Simulation summary

Ca15Hf2Ti13Tc2O48 in P1, no. 1 | r2SCAN meta-GGA (remark: the magnetic order is undecided) | magnetic moment 0.03 μB/atom